Tm₂AlS (space group Cmcm)
functional: hybrid DFT (HSE06)
remark: 4f levels left out
calculated band gap: 0.0 eV

14H-silicon carbide (space group P3m1), for T = 300 K
functional: DFT (r2SCAN)
frequency below which heat is carried (50%): 185 cm-1
frequency below which heat is carried (90%): 360 cm-1

HgCdS₂ (space group Pna2₁), single Cd ↔ Hg site swap, charge: 0
functional: r2SCAN+rVV10
energy to exchange two nearby atoms: -0.01 eV

CuInTe₂ (copper indium telluride) (space group Pmn2₁)
functional: PBE0-1/3
remark: doubtful: it includes the strain energy of another functional's geometry
energy relative to the I-42d structure: 58.67 meV/atom

AgCu₂F₈ (space group I222)
functional: DFT (r2SCAN)
Curie temperature: 7.2 K
mean field temperature: 10 K
Curie Weiss temperature: 10 K
magnon bandwidth: 7.9 meV
spin wave stiffness: 23 meV Å²
exchange stiffness: 0.07 pJ/m

ZrTiAs (space group I4/mmm)
functional: r2SCAN+SOC
volume: 18 Å³ per atom

zinc-blende beryllium telluride, uniaxial strain ∥ [110]: -2.4%
functional: hybrid DFT (HSE06)
volume: 22 Å³ per atom

FeZn₃ (space group Pm3̄m)
functional: DFT (r2SCAN)
electrons per atom (filled shells, Fe 3d): 7.1
band centre from the Fermi level (filled shells, Fe 3d): -2.34 eV
electrons per atom (filled shells, Zn 3d): 10
band centre from the Fermi level (filled shells, Zn 3d): -7.70 eV